First-principles data

YAl₇N₈ (space group No. 26) / r²SCAN / bulk elastic modulus: 191 GPa
Hf₂Co (space group No. 140) / r²SCAN / bulk elastic modulus: 131 GPa
Fe₂NiSi (space group No. 216) / r²SCAN / bulk elastic modulus: 211 GPa
BiAuOS (space group No. 4) / r²SCAN / bulk elastic modulus: 23 GPa
Gd₃GaO₆ (space group No. 146) / PBEsol / bulk elastic modulus: 142 GPa
C₇H₁₀O₆ (space group No. 4) / r2SCAN+rVV10 / bulk elastic modulus: 16 GPa
TiTaCu (space group No. 129) / r²SCAN / bulk elastic modulus: 158 GPa
Ba₂Hf₃S₈ (space group No. 12) / r2SCAN+rVV10 / bulk elastic modulus: 55 GPa